* ordered AgInTe1.5Se0.5 (space group C2, monoclinic), conduction electrons: HSE06 + spin-orbit coupling largest ratio of power factor to scattering time at room temperature 1.1 ×10¹⁰ W/(m K² s), largest ratio of power factor to scattering time at 600 K 3.0 ×10¹⁰ W/(m K² s), largest ratio of power factor to scattering time at 900 K 5.5 ×10¹⁰ W/(m K² s)
* platinum sulfide PtS (space group P42/mmc, tetragonal), conduction electrons: HSE06 + spin-orbit coupling (PF/τ)_max (300 K, abs(S) ≥ 100 μV/K) 11 ×10¹⁰ W/(m K² s)
* silver indium aluminum selenide Ag3InAl2Se6 (space group I-4, tetragonal), conduction electrons: r2SCAN + spin-orbit coupling largest ratio of power factor to scattering time at room temperature 1.5 ×10¹⁰ W/(m K² s), largest ratio of power factor to scattering time at 600 K 4.1 ×10¹⁰ W/(m K² s), largest ratio of power factor to scattering time at 900 K 6.9 ×10¹⁰ W/(m K² s)
* ordered Ba1.5Sr1.5SbN (space group P63/mmc, hexagonal), hole-type charge carriers: HSE06 + spin-orbit coupling (PF/τ)_max (300 K, abs(S) ≥ 100 μV/K) 3.1 ×10¹⁰ W/(m K² s)
* GeO (space group Pca21, orthorhombic), conduction electrons: r2SCAN + spin-orbit coupling largest ratio of power factor to scattering time at room temperature 24 ×10¹⁰ W/(m K² s), largest ratio of power factor to scattering time at 600 K 66 ×10¹⁰ W/(m K² s), largest ratio of power factor to scattering time at 900 K 100 ×10¹⁰ W/(m K² s)
* zincblende CdSe, conduction electrons: r2SCAN + spin-orbit coupling largest ratio of power factor to scattering time at room temperature 1.2 ×10¹⁰ W/(m K² s), largest ratio of power factor to scattering time at 600 K 3.3 ×10¹⁰ W/(m K² s), largest ratio of power factor to scattering time at 900 K 6.0 ×10¹⁰ W/(m K² s)
* Th2O(PO4)2 (space group Cmce, orthorhombic), hole-type charge carriers: r2SCAN + spin-orbit coupling largest ratio of power factor to scattering time at room temperature 5.3 ×10¹⁰ W/(m K² s), largest ratio of power factor to scattering time at 600 K 9.5 ×10¹⁰ W/(m K² s), largest ratio of power factor to scattering time at 900 K 11 ×10¹⁰ W/(m K² s)
* Ba2PO3N (space group Pnma, orthorhombic), conduction electrons: r2SCAN + spin-orbit coupling largest ratio of power factor to scattering time at room temperature 9.5 ×10¹⁰ W/(m K² s), largest ratio of power factor to scattering time at 600 K 23 ×10¹⁰ W/(m K² s), largest ratio of power factor to scattering time at 900 K 35 ×10¹⁰ W/(m K² s)
* Hg2CdTeSe2 (space group Cmc21, orthorhombic), conduction electrons: r2SCAN + spin-orbit coupling (remark: The undoped crystal's own electrons and holes change the coefficient by 10 μV/K or more up to 10¹⁸ per cm³ at 300 K, up to 10¹⁸ at 600 K and up to 10¹⁹ at 900 K, and the second set's often at heavier doping and lower temperature too. Those values hang on the gap, and on giving electrons and holes the same relaxation time. r2SCAN usually makes a gap too narrow. HSE06 gives these bands a gap of 0.29 eV) largest ratio of power factor to scattering time at room temperature 0.52 ×10¹⁰ W/(m K² s), largest ratio of power factor to scattering time at 600 K 1.8 ×10¹⁰ W/(m K² s), largest ratio of power factor to scattering time at 900 K 3.8 ×10¹⁰ W/(m K² s)
* Ga2TaSbO8 (space group Cmmm, orthorhombic), hole-type charge carriers: r2SCAN + spin-orbit coupling largest ratio of power factor to scattering time at room temperature 5.2 ×10¹⁰ W/(m K² s), largest ratio of power factor to scattering time at 600 K 16 ×10¹⁰ W/(m K² s), largest ratio of power factor to scattering time at 900 K 29 ×10¹⁰ W/(m K² s)
* Al2SiTe (space group I-42d, tetragonal), hole-type charge carriers: r2SCAN + spin-orbit coupling (remark: The undoped crystal's own electrons and holes change the coefficient by 10 μV/K or more up to 10¹⁸ per cm³ at 900 K, and the second set's often at heavier doping and lower temperature too. Those values hang on the gap, and on giving electrons and holes the same relaxation time. r2SCAN usually makes a gap too narrow. HSE06 gives these bands a gap of 1.45 eV) (PF/τ)_max (300 K, abs(S) ≥ 100 μV/K) 11 ×10¹⁰ W/(m K² s)
* lanthanum titanium oxide La4Ti3O12 (space group R-3, rhombohedral), hole-type charge carriers: HSE06 + spin-orbit coupling largest ratio of power factor to scattering time at room temperature 19 ×10¹⁰ W/(m K² s), largest ratio of power factor to scattering time at 600 K 25 ×10¹⁰ W/(m K² s), largest ratio of power factor to scattering time at 900 K 27 ×10¹⁰ W/(m K² s)